Q: What does r2SCAN give for hexagonal Ce₆Pd₁₂In₅ (P6₃/mcm, No. 193)?
A: The unit cell volume is 958.6 Å³ and the number of formula units Z is 2.

Q: What does PBEsol give for monoclinic ordered Cd₀.₅Zn₀.₅Te₀.₃₇₅S₀.₆₂₅ (Cm, No. 8)?
A: The unit cell volume is 802.9 Å³, the number of atoms in the cell is 32 and the volume per atom is 25.09 Å³.

Q: What does PBE give for orthorhombic SiGeO₄ (C222₁, No. 20)?
A: The unit cell volume is 367.2 Å³ and the number of formula units Z is 4.

Q: What does vdW-DF3-opt2 give for trigonal Sn₂ZrS₄Te₂ (P3̄m1, No. 164)?
A: The unit cell volume (Z = 1) is 229.9 Å³.

Q: What does r2SCAN give for rhombohedral EuBeAsF (R3̄m, No. 166)?
A: The unit cell volume (hexagonal axes) is 423.8 Å³ and the number of formula units Z is 6.

Q: What does PBEsol give for orthorhombic AlGa₃N₂AsSb (Pmm2, No. 25)?
A: The unit cell volume (Z = 1) is 137.1 Å³ and the volume per atom is 17.13 Å³.

Task: estimate the PET-MAD-S 1.6 (machine-learned potential) result for trigonal In₃NPSb (P3m1, No. 156).
Answer: unit cell volume (Z = 1) 147.7 Å³

Task: estimate the r2SCAN result for monoclinic ferric arsenate (remark: not the ground state).
Answer: unit cell volume 300.7 Å³ and number of formula units Z 4